Computed values

## PaNi₂ intermetallic in #227
r2SCAN meta-GGA results
total magnetic moment per formula unit: 0.00 μB